formula & space group & case & theory & remark & volume [Å³ per atom] \\
\hline
rhombohedral BaLa2N2O2Sr & R3m, no. 160 & R3m ordering, 40% unlike pairs & hybrid DFT (HSE06) & - & 18.9 \\
orthorhombic GeO6Ti2 & C222, no. 21 & - & MACE-MPA-0 (machine-learned potential) & - & 19.2 \\
trigonal Hg3Mn5S8 & P3m1, no. 156 & - & DFT (r2SCAN) & not the ground state & 23.7 \\
monoclinic BaO5Zr2 & C2/m, no. 12 & - & DFT (r2SCAN) & - & 15.2 \\